{"formula": "LuMoO4", "sg": "C2/c", "xc": "r2SCAN+U", "mean on site force constant (Lu) [N/m]": 215, "mean on site force constant (Mo) [N/m]": 550, "mean on site force constant (O) [N/m]": 224}
{"formula": "Sn4CuInNi2", "sg": "P-3m1, No. 164", "case": "at the lattice parameters of Ni2PdCuSn4", "xc": "HSE06", "density of states within about 0.2 eV of the Fermi level [states/eV per atom]": 0.332}
{"formula": "SnCs3PTe2", "sg": "P2_1/c, No. 14", "xc": "HSE06", "calculated band gap [eV]": 2.23}
{"formula": "Sm2GeB2O8", "sg": "Pbcn, No. 60", "xc": "r²SCAN", "electron Frohlich coupling": 2.60, "electron polaron binding [meV]": 170, "electron polaron mass [m_e]": 1.2, "mean longitudinal polar phonon [meV]": 63}
{"formula": "NbCu3Te3Se", "sg": "R3m, No. 160", "xc": "r2SCAN + SOC", "remark": "The undoped crystal's own electrons and holes change the coefficient by 10 μV/K or more up to 10¹⁸ per cm³ at 900 K, and the second set's often at heavier doping and lower temperature too. Those values hang on the gap, and on giving electrons and holes the same relaxation time. r2SCAN usually makes a gap too narrow. HSE06 gives these bands a gap of 1.40 eV", "undoped Seebeck coefficient (600 K) [μV/K]": 288, "undoped Seebeck coefficient (900 K) [μV/K]": 200}
{"formula": "Au8Ag4Ba", "sg": "I4/mmm, No. 139", "xc": "r²SCAN", "electrons per atom (filled shells, Ba 5p)": 6.0, "band centre from the Fermi level (filled shells, Ba 5p) [eV]": -13.44, "electrons per atom (filled shells, Ag 4d)": 9.9, "band centre from the Fermi level (filled shells, Ag 4d) [eV]": -4.75, "electrons per atom (filled shells, Au 5d)": 9.8, "band centre from the Fermi level (filled shells, Au 5d) [eV]": -4.05}
{"formula": "Al10Mn2Ca", "sg": "Fmmm, No. 69", "xc": "r²SCAN", "largest atomic moment [μB]": 2.64, "magnetisation [T]": 0.25, "size of the spin polarisation at Fermi level [%]": 23, "lead of parallel spins over the best other order [meV per magnetic atom]": 5}
{"formula": "LaV0.75As0.25O4", "sg": "P21/c", "case": "random alloy", "xc": "r²SCAN", "mean nearest neighbour distances (V–O) [Å]": 1.71, "mean nearest neighbour distances (As–O) [Å]": 1.69}
{"formula": "Mg2Sr6N", "sg": "Fm-3m, No. 225", "xc": "r²SCAN", "electrons outside the atoms per formula unit": 0.45}
{"formula": "Al4BeTe7", "sg": "C2, No. 5", "case": "(101) surface", "xc": "r²SCAN", "surface ionization energy [eV]": 5.91}
{"formula": "β-zirconium nitride chloride", "case": "300 K", "xc": "r2SCAN+rVV10", "median free path (heat carriers) [nm]": 42, "median speed (heat carriers) [km/s]": 3.4, "median lifetime (heat carriers) [ps]": 11}
{"formula": "MgSeO3·2H2O", "sg": "P2_1/c, No. 14", "case": "(001) surface, outermost layer O, subsurface OH", "xc": "r²SCAN", "outer atoms move out from slab middle (O) [Å]": -0.37}
{"formula": "C8H5ClN4", "sg": "P-1, No. 2", "xc": "r2SCAN+D3(BJ)", "remark": "doubtful", "mean electron mass [m_e]": 2.31}
{"formula": "Sn2BaP2", "sg": "R-3m, No. 166", "xc": "HSE06", "calculated layer band gap [eV]": 1.28}
{"formula": "Al2Ag2Ba", "sg": "I4/mmm, No. 139", "xc": "r²SCAN", "plasma frequency [eV]": 5.14, "rms Fermi velocity [×10⁵ m/s]": 6.68, "resistivity times mean free path [×10⁻¹⁶ Ω m²]": 13.4, "lowest plasma frequency [eV]": 3.66, "highest plasma frequency [eV]": 5.73, "resistivity times mean free path along best axis [×10⁻¹⁶ Ω m²]": 10.8}
{"formula": "TiS2(0001) (P-3m1)/Sc2O2S(0001) (P6_3/mmc)", "xc": "r2SCAN+rVV10", "work of separation [J/m²]": 0.488, "shortest distance across [Å]": 2.99, "interface dipole [eV]": 0.179}
{"formula": "Zr3O3N2", "sg": "Cmcm", "case": "interstitial Zr", "xc": "r2SCAN with HSE06 band edges", "remark": "further charges may be stable", "zero phonon line (hole capture at charge +3) [eV]": 2.54, "relaxation energy (hole capture at charge +3) [eV]": 0.71, "mean phonon energy (hole capture at charge +3) [meV]": 62, "lower bound on the Huang Rhys factor (hole capture at charge +3)": 11.5, "emission peak if radiative (hole capture at charge +3) [eV]": 1.83}
{"formula": "non-crystalline Zn23.9Sn10.3Ga8.5O57.3", "xc": "r2SCAN+rVV10", "remark": "a learned potential made the glass; this method failed its lab check; its conductivities tend to be low", "Allen-Feldman thermal conductivity (600 K) [W/(m K)]": 0.898}
{"formula": "monoclinic copper germanium sulfide", "experimental value": "formation enthalpy -213.7 kJ/mol (298 K, EMF)", "xc": "HSE06", "energy of formation [eV/atom]": -0.43}
{"formula": "Pt3Fe2", "sg": "Fdd2, No. 43", "case": "(100) surface, outermost layer Pt, subsurface Fe", "xc": "r²SCAN", "outer atoms move out from slab middle (Pt) [Å]": -0.13}
{"formula": "VAl3O6", "sg": "R3, No. 146", "xc": "r2SCAN+U", "largest atomic moment [μB]": 1.53, "magnetisation [T]": 0.00, "lead of parallel spins over the best other order [meV per magnetic atom]": -2}
{"formula": "CaPbFeNbO6", "sg": "R3", "xc": "r2SCAN+U", "volume [Å³/atom]": 12.4}
{"formula": "SrMgAg2", "sg": "P63/mmc", "xc": "r²SCAN", "states at the Fermi level [per eV per atom]": 0.45}
{"formula": "Ba6Rb2Sb5HO", "sg": "I4/mcm, No. 140", "xc": "r2SCAN+rVV10 and r2SCAN", "strongest infrared line [cm-1]": 954, "strongest infrared line's intensity [km/mol]": 4108, "total infrared intensity [km/mol]": 9499, "highest polar longitudinal frequency [cm-1]": 988}
{"formula": "Au2Cr", "sg": "C2/m, No. 12", "xc": "r²SCAN", "sizes of spin moments (with spin-orbit coupling, Cr) [μB]": 3.68}
{"formula": "PuNpCa2P4", "sg": "P2/m, No. 10", "xc": "r²SCAN", "energy of formation [eV/atom]": -1.40}
{"formula": "amorphous InGaZnO4", "case": "Si on Zn's site, mean over sites, Fermi level at the valence band's top, against Si and hcp Zn", "xc": "r²SCAN", "remark": "the same calculation in HSE06 failed its lab check; a learned potential made the glass; only 3 of 6 sites gave a value", "formation energy (charge 0) [eV]": -2.09}
{"formula": "MgHgS2", "sg": "Cm", "xc": "HSE06", "calculated least direct gap [eV]": 2.04, "calculated band gap with spin-orbit coupling [eV]": 2.03, "calculated least direct gap with spin-orbit coupling [eV]": 2.03}
{"formula": "TcK2RbO4", "sg": "I-42m, No. 121", "xc": "r²SCAN", "distance to the next valence band [eV]": 2.46}
{"formula": "CoPtIrO6", "sg": "P-31c", "xc": "r2SCAN+U", "spin polarisation at Fermi level [%]": 81}
{"formula": "Al3PtCu", "sg": "P2/m, No. 10", "case": "(1,1) superlattice", "xc": "EAM (force field)", "remark": "doubtful: it relaxed to a cell whose proportions differ from the given one's by over 8%", "volume [Å³/atom]": 15.9}
{"formula": "orthorhombic perovskite zinc metagermanate", "case": "(100) surface, 7.6 Å thick film", "xc": "vdW-DF-C09", "surface ionization energy [eV]": 6.50}